Calculated properties

According to r2SCAN, MgV₄GaC₂ [P-6m2, no. 187] has a CIELAB lightness of 76, an a* value of -2, a b* of 2 and a CIE 1976 a,b chroma of 3.
According to r2SCAN, MnCoCuGa [F-43m, no. 216] has a CIELAB lightness of 78, an a* value of -8, a b* of 22 and a CIE 1976 a,b chroma of 23.
According to r2SCAN, ScPd₃Ga₂ [P6₃/mmc, no. 194] has a CIELAB lightness of 68, an a* value of 9, a b* of -6 and a CIE 1976 a,b chroma of 11.
According to r2SCAN, ScPd₅Te [P4/mmm, no. 123] has a CIELAB lightness of 81, an a* value of 2, a b* of 5 and a CIE 1976 a,b chroma of 5.
At the r2SCAN level, Rh₃CuAl₄ [Pmmm, no. 47] shows a CIELAB lightness of 78, an a* value of 2, a b* of 12 and a CIE 1976 a,b chroma of 12.
At the r2SCAN level, Sc₄PTe₂Se [P2/m, no. 10] shows a CIELAB lightness of 61, an a* value of 4, a b* of 5 and a CIE 1976 a,b chroma of 6.
According to r2SCAN, LaRuGeSi₂ [I4mm, no. 107] has a CIELAB lightness of 78, an a* value of 3, a b* of 3 and a CIE 1976 a,b chroma of 4.
At the r2SCAN level, Mg4Ag3Au2 [C2/m] shows a CIELAB lightness of 90, an a* value of 1, a b* of 1 and a CIE 1976 a,b chroma of 1.
According to r2SCAN, Ca5AuIn4 [P4/mmm] has a CIELAB lightness of 81, an a* value of 6, a b* of 4 and a CIE 1976 a,b chroma of 8.
According to r2SCAN+rVV10, PdSn₄As₂ [C2/m, no. 12] has a CIELAB lightness of 78, an a* value of 1, a b* of 1 and a CIE 1976 a,b chroma of 1.
According to r2SCAN+rVV10, InSb₂Se [P2₁/m, no. 11] has a CIELAB lightness of 79, an a* value of -1, a b* of -3 and a CIE 1976 a,b chroma of 3.
At the r2SCAN level, Th7Co3 [P63mc] shows a CIELAB lightness of 86, an a* value of 1, a b* of 2 and a CIE 1976 a,b chroma of 2.
According to r2SCAN, FeAuSn2 [P-3m1] has a CIELAB lightness of 84, an a* value of 1, a b* of 1 and a CIE 1976 a,b chroma of 1.
At the r2SCAN level, LiMgPdSn-type MnFeCoGe shows a CIELAB lightness of 78, an a* value of -3, a b* of 4 and a CIE 1976 a,b chroma of 5.
According to r2SCAN, Nb14InSn [Cmmm] has a CIELAB lightness of 81, an a* value of 3, a b* of 5 and a CIE 1976 a,b chroma of 6.
At the r2SCAN level, LaPt₂Sn₂ [P2₁/m, no. 11] shows a CIELAB lightness of 76, an a* value of 0.00, a b* of 13 and a CIE 1976 a,b chroma of 13.
At the r2SCAN level, Sc₂Co₃Al [P6₃/mmc, no. 194] shows a CIELAB lightness of 80, an a* value of 1, a b* of -3 and a CIE 1976 a,b chroma of 3.
According to r2SCAN, ScNiIrSi₃ [I4/mmm, no. 139] has a CIELAB lightness of 74, an a* value of -2, a b* of 0.00 and a CIE 1976 a,b chroma of 2.
According to r2SCAN, Sr₂AgZn₄Sn₃ [P-4m2, no. 115] has a CIELAB lightness of 79, an a* value of -1, a b* of -1 and a CIE 1976 a,b chroma of 1.
According to r2SCAN, Mg8Sn2Si [C2/m] has a CIELAB lightness of 82, an a* value of 0.00, a b* of -6 and a CIE 1976 a,b chroma of 6.
According to r2SCAN, Y₂Ni₃B₆ [Cmmm, no. 65] has a CIELAB lightness of 77, an a* value of 4, a b* of 4 and a CIE 1976 a,b chroma of 5.
According to r2SCAN, Ti₃Co₂In [P4/mmm, no. 123] has a CIELAB lightness of 76, an a* value of -1, a b* of -2 and a CIE 1976 a,b chroma of 3.
At the r2SCAN level, Ba₆ZnIn₅ [Cmmm, no. 65] shows a CIELAB lightness of 85, an a* value of -2, a b* of 4 and a CIE 1976 a,b chroma of 4.
At the r2SCAN level, Mg₅InAl₂ [I4/mcm, no. 140] shows a CIELAB lightness of 93, an a* value of 0.00, a b* of 1 and a CIE 1976 a,b chroma of 1.
At the r2SCAN level, ScZrRuZn [F-43m, no. 216] shows a CIELAB lightness of 76, an a* value of -5, a b* of 4 and a CIE 1976 a,b chroma of 6.
At the r2SCAN level, Mg₃Au₄Al₇ [C2/m, no. 12] shows a CIELAB lightness of 86, an a* value of 0.00, a b* of -2 and a CIE 1976 a,b chroma of 2.
According to r2SCAN, Y3RhAl3Sn2 [P-62m] has a CIELAB lightness of 75, an a* value of 2, a b* of -1 and a CIE 1976 a,b chroma of 3.
At the r2SCAN level, LaPd₄Ga₂ [P4₂/mnm, no. 136] shows a CIELAB lightness of 81, an a* value of 0.00, a b* of 3 and a CIE 1976 a,b chroma of 3.
At the r2SCAN level, TiBi [P6₃/mmc, no. 194] shows a CIELAB lightness of 74, an a* value of -1, a b* of 3 and a CIE 1976 a,b chroma of 3.
At the r2SCAN level, Mg₂Cu₃P [P6₃/mmc, no. 194] shows a CIELAB lightness of 78, an a* value of -5, a b* of 0.00 and a CIE 1976 a,b chroma of 5.
At the r2SCAN level, Ba₃Ge₄Si₂ [C2/m, no. 12] shows a CIELAB lightness of 70, an a* value of -1, a b* of -2 and a CIE 1976 a,b chroma of 3.
At the r2SCAN+rVV10 level, Y₆Se₃S₂ [R-3m, no. 166] shows a CIELAB lightness of 78, an a* value of 3, a b* of 32 and a CIE 1976 a,b chroma of 32.